Simulation summary

r²SCAN+rVV10, against HSE06's band edges run on CuHgTeI [Pna21, No. 33], interstitial hydrogen atom finished: defect's donor level, below the conduction-band bottom = 1.03 eV, defect's acceptor level, above the valence-band top = 0.68 eV, defect's deepest level, from the nearer band edge = 0.68 eV, formation energy of interstitial H⁺ at the valence-band top = 1.14 eV
r²SCAN, against HSE06's band edges run on ordered Hf0.5Zr0.5O2 [P-1, No. 2], interstitial gold atom finished: defect's donor level, below the conduction-band bottom = 1.74 eV, defect's deepest level, from the nearer band edge = 2.10 eV, defect's acceptor level, above the valence-band top = 3.63 eV
r²SCAN+rVV10, against HSE06's band edges run on Zn3TeSe2 [Cc, No. 9], germanium substitutional on tellurium finished: defect's donor level, below the conduction-band bottom = 1.93 eV, peak of the defect's emission = 0.35 eV, defect's classical barrier to capture = 0.09 eV
r²SCAN, against HSE06's band edges run on Zn2TiO4 [Imma], F on O's site finished: defect's donor level, below the conduction-band bottom = 0.36 eV, defect's deepest level, from the nearer band edge = 0.36 eV
r²SCAN+rVV10, against HSE06's band edges run on Ag3InGa2Se6 [I-4], interstitial Zn finished: defect's donor level, below the conduction-band bottom = 0.23 eV, defect's deepest level, from the nearer band edge = 0.23 eV
r²SCAN+rVV10, against HSE06's band edges run on Ba2MgH6 [P-3m1], Cs on Ba's site finished: defect's donor level, below the conduction-band bottom = 2.20 eV, defect's acceptor level, above the valence-band top = 1.69 eV, defect's deepest level, from the nearer band edge = 1.69 eV
a hydrogen-like model (on r²SCAN's band mass) run on LuBiO4 [P4/nbm], interstitial Be (remark: a hydrogen-like estimate) finished: defect's donor level, below the conduction-band bottom = 0.00 eV, defect's deepest level, from the nearer band edge = 0.01 eV
r²SCAN, against HSE06's band edges run on ScGa7N8 [Cm], interstitial As finished: defect's donor level, below the conduction-band bottom = 1.49 eV, defect's acceptor level, above the valence-band top = 2.53 eV, defect's deepest level, from the nearer band edge = 1.57 eV